Calculated properties

compound; space group; method; result
tetragonal Al4GeP3; P-4m2; DFT (PBEsol); unit cell volume (Z = 1) 169.7 Å³
monoclinic BiSbSTe2; Cm; rVV10; "conventional cell volume 639.6 Å³; number of formula units Z 4"
Ca6PtO8; Fm-3m; r2SCAN meta-GGA; "unit cell volume (Z = 4) 842.3 Å³; volume per atom 14.04 Å³"
Ta2NbIn; P4/mmm; r2SCAN meta-GGA; "unit cell volume 75.12 Å³; number of formula units Z 1; volume per atom 18.78 Å³"
Cs2InBiBr6; Fm-3m; PET-MAD-S 1.6+D3(BJ) (machine-learned potential); "cell volume V (Z = 4) 1584 Å³; volume per atom 39.60 Å³"
CsCl-type RuAl; -; r2SCAN meta-GGA; "unit cell volume (2 atoms) 26.52 Å³; volume per atom 13.26 Å³"
SnS2; Fd-3m; HSE06 hybrid DFT; "unit cell volume 1133 Å³; number of formula units Z 16; volume per atom 23.60 Å³"
rhombohedral NbCr4Mo2; R-3m; SG4; "unit-cell volume (hexagonal axes) 280.3 Å³; number of atoms in the cell 21"
tetragonal AlPS4; I-4; PET-OMAD-S+D3(BJ) (machine-learned potential); "unit cell volume 245.4 Å³; number of formula units Z 2"
monoclinic TiTe3; P21/m; rev-vdW-DF2; "conventional cell volume (Z = 2) 215.4 Å³; volume per atom 26.92 Å³"
tetragonal CsPb2Br4Cl; I4/mcm; r²SCAN+rVV10; "cell volume 1040 Å³; number of formula units Z 4"
cubic Ag2Se; Fm-3m; r2SCAN meta-GGA; "unit cell volume 261.1 Å³; number of atoms in the cell 12"
hexagonal NdPt2Zn3; P6/mmm; r2SCAN meta-GGA; unit cell volume (6 atoms) 106.3 Å³
rhombohedral La4Ti3O12; R-3; PET-OMat-S (machine-learned potential); "unit cell volume (hexagonal axes) 716.6 Å³; number of atoms in the cell 57"
orthorhombic CrRu5; Cmmm; MACE-MPA-0 (machine-learned potential); "cell volume 164.8 Å³; number of atoms in the cell 12"
trigonal LuYO3; P3m1; PW91; unit cell volume (Z = 1) 66.55 Å³